Calculated properties

Y5Bi in Cmmm | r²SCAN | avg. Bader charge (Bi) -1.99 e
silver arsenide in I4/mmm, No. 139 | r²SCAN | avg. Bader charge (Ag) 0.12 e | avg. Bader charge (As) -0.35 e